optB88-vdW gives SnS2 (space group R-3m) a softest optical mode frequency at q = 0 (negative if unstable) of 180.9 1/cm.

GFN1-xTB (tight binding) predicts that VTi₃C₂N₂ (space group P4/mmm, tetragonal) has a softest optical mode frequency at q = 0 (negative if unstable) of 187.1 1/cm.

PET-OMat-S (machine-learned potential) predicts that RbInAsH (space group P3m1) has a softest optical mode frequency at q = 0 (negative if unstable) of 64.23 1/cm.

HSE06 hybrid DFT gives LiSrP (space group P4/nmm, tetragonal) a softest optical mode frequency at q = 0 (negative if unstable) of 101.4 1/cm.

rVV10 predicts that Se2Te (space group C2) (remark: doubtful: it relaxed to a cell whose proportions differ from the given one's by over 8%) has a softest optical mode frequency at q = 0 (negative if unstable) of 98.92 1/cm.

r2SCAN meta-GGA gives Al₇In (space group Fm-3m, cubic) a softest optical mode frequency at q = 0 (negative if unstable) of 78.94 1/cm.

DFT (PBEsol) predicts that MnFeNiGa (space group F-43m, cubic) has a softest optical mode frequency at q = 0 (negative if unstable) of 212.7 1/cm.

HSE06 hybrid DFT gives CoNi2Cu (space group P4/mmm) (on the lattice of CoPt2Cu) (remark: doubtful: the run may have ended in a false, metastable or unconverged electronic or spin state) a softest optical mode frequency at q = 0 (negative if unstable) of -296.5 1/cm.

DFT (PBEsol) predicts that Ca₃ZnN₂O (space group P4/mmm, tetragonal) has a softest optical mode frequency at q = 0 (negative if unstable) of 128.8 1/cm.

r2SCAN meta-GGA predicts that Rh3PtAl4 (space group Pmmm) has a softest optical mode frequency at q = 0 (negative if unstable) of 95.55 1/cm.

r2SCAN meta-GGA predicts that 33R-SiC (space group R3m, rhombohedral) (biaxially strained by -1% in the (11-20) plane) has a softest optical mode frequency at q = 0 (negative if unstable) of 85.89 1/cm.

MACE-MPA-0+D3(BJ) (machine-learned potential) gives Cd₂Zn₃Se₃Te₂ (space group R3m, rhombohedral) a softest optical mode frequency at q = 0 (negative if unstable) of 18.56 1/cm.

DFT (PBEsol) predicts that 4H-ZnS has a softest optical mode frequency at q = 0 (negative if unstable) of 56.91 1/cm, a lattice thermal conductivity at room temperature, averaged over x, y and z of 34.68 W m⁻¹ K⁻¹, an in-plane (⊥ c) lattice thermal conductivity at room temperature of 35.21 W m⁻¹ K⁻¹, a c-axis lattice thermal conductivity at room temperature of 33.63 W m⁻¹ K⁻¹ and a Tr(κ_L)/3 at room temperature with zero isotopic mass variance of 39.16 W m⁻¹ K⁻¹. In experiments on ZnS (phase not stated), the thermal conductivity is 27 W/(m K) (polycrystal, CVD, multispectral grade) and the thermal conductivity is 0.27 W/(cm K), or 27 W/(m K) (300 K, pulse method). In experiments on ZnS (wurtzite, P63mc), the thermal conductivity is 27 W/(m K) (in the basal plane).

r²SCAN+D3(BJ) predicts that As3PSe6 (space group Pm) (on the lattice of As3PTe6) has a softest optical mode frequency at q = 0 (negative if unstable) of -100.6 1/cm.

EAM (force field) predicts that Ti₃Mo₄ (space group I4/mmm, tetragonal) has a softest optical mode frequency at q = 0 (negative if unstable) of 94.07 1/cm.

PET-OMAD-S (machine-learned potential) predicts that Y6Zn4InGa (space group C2/m) has a softest optical mode frequency at q = 0 (negative if unstable) of 64.34 1/cm.

r2SCAN meta-GGA predicts that BaCu₂S₂ (space group I4₁/amd, tetragonal) has a softest optical mode frequency at q = 0 (negative if unstable) of 31.49 1/cm, a mean high-frequency relative permittivity of 5.363 and a n_∞ (orientational average) of 2.316.

DFT (PBEsol) predicts that CaAl₂TiO₆ (space group R3, rhombohedral) has a softest optical mode frequency at q = 0 (negative if unstable) of 161.9 1/cm, a mean high-frequency relative permittivity of 4.397, a n_∞ (orientational average) of 2.097 and an extraordinary minus ordinary refractive index of -0.099.

optPBE-vdW predicts that CdAs₂ (space group I4₁22, tetragonal) (-4.5% biaxial (110) strain at constant perpendicular cell length) has a softest optical mode frequency at q = 0 (negative if unstable) of 32.14 1/cm.

HSE06 hybrid DFT predicts that L21 VRu₂Ga has a softest optical mode frequency at q = 0 (negative if unstable) of 201.9 1/cm.

r2SCAN meta-GGA gives Sr₂PdH₄ (space group I4/mmm, tetragonal) a softest optical mode frequency at q = 0 (negative if unstable) of 91.78 1/cm.

DFT (PBEsol) predicts that wurtzite CdS (space group P6₃mc, hexagonal) (uniaxially strained by -1% along [0001]) has a softest optical mode frequency at q = 0 (negative if unstable) of 41.33 1/cm.

optB88-vdW gives cubic YOF (space group F-43m, cubic) a softest optical mode frequency at q = 0 (negative if unstable) of 254.1 1/cm.

rVV10 predicts that WMo3Se8 (space group P-6m2) has a softest optical mode frequency at q = 0 (negative if unstable) of 15.53 1/cm.

DFT (PBEsol) predicts that MgCd₃Te₄ (space group Amm2, orthorhombic) has a softest optical mode frequency at q = 0 (negative if unstable) of 27.51 1/cm.

SevenNet-l3i5 (machine-learned potential) predicts that KClF₂ (space group R-3m, rhombohedral) has a softest optical mode frequency at q = 0 (negative if unstable) of 80.57 1/cm.

PET-MAD-S 1.6 (machine-learned potential) predicts that Cs₂CaMgBi₂ (space group P-4m2, tetragonal) has a softest optical mode frequency at q = 0 (negative if unstable) of 44.44 1/cm, a lattice thermal conductivity at room temperature, averaged over x, y and z of 1.619 W m⁻¹ K⁻¹, an in-plane (⊥ c) lattice thermal conductivity at room temperature of 1.954 W m⁻¹ K⁻¹, a c-axis lattice thermal conductivity at room temperature of 0.949 W m⁻¹ K⁻¹ and a Tr(κ_L)/3 at room temperature with zero isotopic mass variance of 1.629 W m⁻¹ K⁻¹.

r2SCAN meta-GGA gives LaAuAs (space group I4₁md, tetragonal) a softest optical mode frequency at q = 0 (negative if unstable) of -34.41 1/cm.

HSE06 hybrid DFT gives BaRuAs (space group P4/nmm, tetragonal) (biaxially strained by -2% in the (001) plane) a softest optical mode frequency at q = 0 (negative if unstable) of 62.94 1/cm.

r2SCAN meta-GGA predicts that Ca8Cu3Ag (space group P422) has a softest optical mode frequency at q = 0 (negative if unstable) of -63.11 1/cm.

PBEsol+D3(BJ)-ATM gives vacancy-ordered double perovskite Cs₂HfBr₆ a softest optical mode frequency at q = 0 (negative if unstable) of 37.66 1/cm, a mean high-frequency relative permittivity of 3.845, a n_∞ (orientational average) of 1.961 and an extraordinary minus ordinary refractive index of 0.000.

r2SCAN meta-GGA gives Sc₂NbZn (space group P4/mmm, tetragonal) (biaxially strained by -2.4% in the (100) plane) a softest optical mode frequency at q = 0 (negative if unstable) of 129.2 1/cm.